First-principles data

Calculations on UPt4Ge12 (space group Im-3) with PBEsol, Reuss's bound at 300 K yield a Reuss-averaged bulk modulus at 300 K (PBEsol) of 116.9 GPa.